{"compound": "Ba₈Zr₃Sb₄O₂₄", "space_group": "I4/mmm", "system": "absolute temperature 300 K", "method": "DFT-r2SCAN", "wavenumber below which modes carry 50% of the heat in a polycrystal with 100 nm grains [1/cm]": 66, "wavenumber below which modes carry 90% of the heat in a polycrystal with 100 nm grains [1/cm]": 235}
{"compound": "AuSe₂O₅", "space_group": "C2/c", "system": "absolute temperature 300 K", "method": "r²SCAN+rVV10", "wavenumber below which modes carry 50% of the heat in a polycrystal with 100 nm grains [1/cm]": 41, "wavenumber below which modes carry 90% of the heat in a polycrystal with 100 nm grains [1/cm]": 228}
{"compound": "In2AlVO6", "space_group": "R3", "system": "at 600 K", "method": "r²SCAN+U", "wavenumber below which modes carry 50% of the heat in a polycrystal with 100 nm grains [1/cm]": 84, "wavenumber below which modes carry 90% of the heat in a polycrystal with 100 nm grains [1/cm]": 245}
{"compound": "AlTe (aluminum telluride)", "space_group": "C2/m", "system": "absolute temperature 600 K", "method": "r²SCAN+rVV10", "wavenumber below which modes carry 50% of the heat in a polycrystal with 100 nm grains [1/cm]": 48, "wavenumber below which modes carry 90% of the heat in a polycrystal with 100 nm grains [1/cm]": 90}
{"compound": "MgGaAlO₄ (magnesium gallium aluminum oxide)", "space_group": "P4₁22", "system": "absolute temperature 300 K", "method": "DFT-r2SCAN", "wavenumber below which modes carry 50% of the heat in a polycrystal with 100 nm grains [1/cm]": 122, "wavenumber below which modes carry 90% of the heat in a polycrystal with 100 nm grains [1/cm]": 307}
{"compound": "BiSc2IrO8", "space_group": "Cmmm", "system": "at 300 K", "method": "DFT-r2SCAN", "wavenumber below which modes carry 50% of the heat in a polycrystal with 100 nm grains [1/cm]": 104, "wavenumber below which modes carry 90% of the heat in a polycrystal with 100 nm grains [1/cm]": 254}
{"compound": "RbGd₂CuS₄ (rubidium gadolinium copper sulfide)", "space_group": "Cmcm", "system": "absolute temperature 300 K", "method": "DFT-r2SCAN", "wavenumber below which modes carry 50% of the heat in a polycrystal with 100 nm grains [1/cm]": 57, "wavenumber below which modes carry 90% of the heat in a polycrystal with 100 nm grains [1/cm]": 104}
{"compound": "Sc2VTe4", "space_group": "Cm", "system": "at 600 K", "method": "r²SCAN+rVV10", "wavenumber below which modes carry 50% of the heat in a polycrystal with 100 nm grains [1/cm]": 50, "wavenumber below which modes carry 90% of the heat in a polycrystal with 100 nm grains [1/cm]": 91}
{"compound": "MnOF", "space_group": "C2/m", "system": "absolute temperature 600 K", "method": "r²SCAN+U", "wavenumber below which modes carry 50% of the heat in a polycrystal with 100 nm grains [1/cm]": 127, "wavenumber below which modes carry 90% of the heat in a polycrystal with 100 nm grains [1/cm]": 385}
{"compound": "AuO (gold oxide)", "space_group": "C2/c", "system": "absolute temperature 600 K", "method": "DFT-r2SCAN", "wavenumber below which modes carry 50% of the heat in a polycrystal with 100 nm grains [1/cm]": 79, "wavenumber below which modes carry 90% of the heat in a polycrystal with 100 nm grains [1/cm]": 179}
{"compound": "BaAu₂GeS₄", "space_group": "C222₁", "system": "absolute temperature 300 K", "method": "DFT-r2SCAN", "wavenumber below which modes carry 50% of the heat in a polycrystal with 100 nm grains [1/cm]": 35, "wavenumber below which modes carry 90% of the heat in a polycrystal with 100 nm grains [1/cm]": 75}
{"compound": "Ba₂SiTe₂Se₂", "space_group": "P2₁/m", "system": "absolute temperature 300 K", "method": "r²SCAN+rVV10", "wavenumber below which modes carry 50% of the heat in a polycrystal with 100 nm grains [1/cm]": 34, "wavenumber below which modes carry 90% of the heat in a polycrystal with 100 nm grains [1/cm]": 102}